Computed values

rhombohedral ordered Cd0.5Zn0.5Se0.75Te0.25 (R3m)
functional: DFT-r2SCAN
mean electron effective mass: 0.11 electron masses

orthorhombic Rb2HPO3 (Pnma)
functional: DFT-r2SCAN
mean electron effective mass: 1.60 electron masses

orthorhombic ZrNAt (Pmmn)
functional: vdW-DF2
mean electron effective mass: 0.47 electron masses

tetragonal PaUO4 (I41/amd)
functional: r²SCAN+U
mean electron effective mass: 2.70 electron masses

LiTl2V3F12 (R-3m)
functional: r²SCAN+U
mean electron effective mass: 7.70 electron masses

In2SSe2 (R-3m)
functional: r²SCAN+D3(BJ)
mean electron effective mass: 0.25 electron masses

tetragonal BaLa2PdO5 (P4/mbm)
functional: DFT-r2SCAN
remark: doubtful
mean electron effective mass: 4.01 electron masses

Cs2AgBiCl6 double perovskite
functional: r²SCAN, over all directions
mean electron effective mass: 0.40 electron masses

tetragonal CdGa2O4 (P-42m)
functional: DFT-r2SCAN
mean electron effective mass: 0.27 electron masses

rhombohedral PbBi2Se2S2 (R-3m)
functional: r²SCAN+rVV10
mean electron effective mass: 0.21 electron masses

BaFBr (P4/nmm), on the lattice of BaFCl
functional: TPSS
mean electron effective mass: 0.47 electron masses

monoclinic Cs2Cu2HgCl6 (C2/m)
functional: r²SCAN+rVV10
mean electron effective mass: 0.30 electron masses

monoclinic C2BiO3 (C2/m)
functional: r²SCAN+rVV10
remark: doubtful
mean electron effective mass: 2.47 electron masses

trigonal ordered BaAl0.5Ga0.5SnH (P3m1), +0.75% uniaxial strain along [0001]
functional: DFT-r2SCAN
mean electron effective mass: 0.08 electron masses

tetragonal Sr2CaBN3 (P4/mmm)
functional: DFT-r2SCAN
mean electron effective mass: 0.32 electron masses

hexagonal NaSrBi (P-62m)
functional: DFT-PBEsol
remark: doubtful: the gap is so narrow that the bands may be inverted
mean electron effective mass: 0.04 electron masses